## Fm-3m Cs2PbCl6(111) on Fd-3m Si(111)
r2SCAN+rVV10 with HSE06 band edges results
valence band step from Si to Cs2PbCl6: -2.31 eV
conduction band step from Si to Cs2PbCl6: -1.00 eV

## hexagonal CdS (11-20) with a PbFCl-type BaHCl (001) overlayer
r2SCAN+rVV10 with HSE06 band edges results
valence band step from CdS to BaHCl: -0.12 eV
conduction band step from CdS to BaHCl: 2.12 eV

## cubic CdSe (110) with a cubic AlP (110) overlayer
r2SCAN+rVV10 with HSE06 band edges results
valence band step from CdSe to AlP: 0.10 eV
conduction band step from CdSe to AlP: 0.97 eV

## chalcopyrite CaGeN2 (101) with a rhombohedral La4Ti3O12 (01-12) overlayer
r2SCAN+rVV10 with HSE06 band edges results
valence band step from CaGeN2 to La4Ti3O12: -1.48 eV
conduction band step from CaGeN2 to La4Ti3O12: -0.99 eV